{"formula": "BaMgAuGa2", "sg": "Imm2", "xc": "r²SCAN", "interband ε2 (0.5 eV)": 34, "interband ε2 (0.75 eV)": 28, "interband ε2 (1 eV)": 28, "interband ε2 (1.25 eV)": 24, "interband ε2 (1.5 eV)": 21, "interband ε2 (2 eV)": 31}
{"formula": "Ba₃WO₆", "sg": "R-3, #148", "xc": "r²SCAN + SOC", "r2SCAN gap with the coupling [eV]": 3.40}
{"formula": "Ti3FeAs2", "sg": "P-4m2", "xc": "r²SCAN", "shear modulus [GPa]": 59.2, "Young's modulus [GPa]": 156, "Poisson ratio": 0.32, "density [g/cm³]": 6.40, "hydrostatic bulk modulus [GPa]": 145, "universal anisotropy index": 2.5}
{"formula": "Ba₂SrS₃", "sg": "P-3m1, #164", "case": "Ca incorporated on the Ba sublattice, sublattice concentration 1/18", "xc": "r²SCAN+D3(BJ)-ATM+SOC", "remark": "doubtful: it includes the strain energy of another functional's geometry", "substitution energy [eV]": 0.32}
{"formula": "CuSi2", "sg": "Fm-3m", "xc": "r²SCAN", "root-mean-square Fermi velocity [10⁵ m/s]": 11.65, "plasma frequency along a [eV]": 8.85, "plasma frequency along b [eV]": 8.85, "plasma frequency along c [eV]": 8.85}
{"formula": "C₉H₁₈N₂O₄", "sg": "P2₁, #4", "xc": "r²SCAN+rVV10 shifted to the HSE06 gap", "onset of direct absorption at 1 per μm [eV]": 6.38, "calculated onset above band gap [eV]": 0.20, "onset of direct absorption at 10 per μm [eV]": 6.48, "direct absorption at 589 nm [per μm]": 0.00, "efficiency of an ideal solar cell 0.5 μm thick by direct absorption [%]": 0.0}
{"formula": "Y₈Sn₃Te₄S", "sg": "R-3m, #166", "xc": "r²SCAN+rVV10", "formation energy [eV per atom]": -1.45}
{"formula": "K2SrP4O12", "sg": "I-4", "case": "Li on Sr's site", "xc": "HSE", "remark": "further charges may be stable", "transition level above valence band (0/-1) [eV]": 0.90, "transition level below conduction band (0/-1) [eV]": 6.75}
{"formula": "YCuO₃", "sg": "Pbcm, #57", "xc": "r²SCAN", "rms displacement at 298 K (O, a) [Å]": 0.082, "rms displacement at 298 K (O, b) [Å]": 0.078, "rms displacement at 298 K (O, c) [Å]": 0.070}
{"formula": "Li₂TeO₄", "sg": "P2₁/c, #14", "xc": "G0W0 with the Bethe-Salpeter equation (from r²SCAN)", "remark": "estimated for the indirect exciton, with the direct one at 4.57 eV", "calculated optical gap by G0W0 and the Bethe-Salpeter equation [eV]": 4.41}
{"formula": "CuHgSeBr", "sg": "Pmma, #51", "case": "Se vacancy defect", "xc": "r²SCAN+rVV10 with HSE06 band edges", "remark": "further charges may be stable", "zero phonon line (hole capture at charge -2) [eV]": 1.34, "relaxation energy (hole capture at charge -2) [eV]": 0.20, "mean phonon energy (hole capture at charge -2) [meV]": 12, "classical barrier to nonradiative capture (hole capture at charge -2) [eV]": 1.61, "emission peak if radiative (hole capture at charge -2) [eV]": 1.14, "emission width at 300 K (hole capture at charge -2) [eV]": 0.24}
{"formula": "C₁₁H₁₄N₂O", "sg": "C2/c, #15", "xc": "r²SCAN+rVV10 shifted to the HSE06 gap", "onset of direct absorption at 1 per μm [eV]": 5.46, "calculated onset above band gap [eV]": 0.35, "onset of direct absorption at 10 per μm [eV]": 7.25, "direct absorption at 589 nm [per μm]": 0.00, "efficiency of an ideal solar cell 0.5 μm thick by direct absorption [%]": 0.0}
{"formula": "Ba₂NdCu₃O₆", "sg": "P4/mmm, #123", "xc": "r²SCAN+DMFT at 600 K with a fixed double counting", "remark": "4f levels left out", "magnetic ions' share of the states at the poorer edge of the gap by DMFT, taken as 0 if there is no gap or a wide band sets it [%]": 0.00}
{"formula": "YFe₂Si₂", "sg": "I4/mmm, #139", "case": "ISPIN = 1", "xc": "r²SCAN", "volume [Å³ per atom]": 14.8}
{"formula": "MnPt₃O₆", "sg": "Cmmm, #65", "case": "for T = 600 K", "xc": "r²SCAN+U", "frequency below which heat is carried (50%) [cm-1]": 67, "frequency below which heat is carried (90%) [cm-1]": 191}
{"formula": "C₁₈H₁₃BrSe", "sg": "P-1, #2", "xc": "r²SCAN+rVV10", "volume [Å³ per atom]": 10.3}